Simulation summary

Formula & Symmetry & Theory & Result \\
\hline
Au2ZnGa2 & P-3m1 & DFT (r2SCAN) & volume of the conventional unit cell (5 atoms) 89.15 Å³ \\
Co2MnV3(PO4)6 & P1 & r2SCAN+U & volume of the conventional unit cell 429.1 Å³; number of atoms in the cell 36; volume per atom 11.92 Å³ \\
ZnHg4S2Te3 & R3m & DFT (r2SCAN) & volume of the conventional unit cell (hexagonal axes) 904.7 Å³; number of formula units Z 3 \\
Ti3P-type Ta3Si & - & DFT (r2SCAN) & volume of the conventional unit cell (Z = 8) 537.0 Å³ \\
K2LiTiBr6 & P21/c & r2SCAN+U+rVV10 & volume of the conventional unit cell 561.0 Å³; number of formula units Z 2 \\
Ru2Al3 & I4/mmm & DFT-LDA & volume of the conventional unit cell (10 atoms) 132.5 Å³ \\
Mn2Co4GaAs & P4/mmm & DFT (r2SCAN) & volume of the conventional unit cell (Z = 1) 92.24 Å³; volume per atom 11.53 Å³ \\
Hf3WO8 & Immm & hybrid DFT (HSE06) & volume of the conventional unit cell (Z = 2) 295.3 Å³ \\
CaMgAu2Si2 & P-3m1 & DFT (r2SCAN) & volume of the conventional unit cell (6 atoms) 114.7 Å³; volume per atom 19.12 Å³ \\
strontium yttrium ruthenate & C2/m & DFT (r2SCAN) & volume of the conventional unit cell (Z = 2) 274.9 Å³ \\
Cu12Sb4S13 & I-43m & BEEF-vdW & volume of the conventional unit cell (Z = 2) 1160 Å³ \\
LaCu2Si3 & P6/mmm & DFT (PBEsol) & volume of the conventional unit cell (Z = 1) 94.54 Å³ \\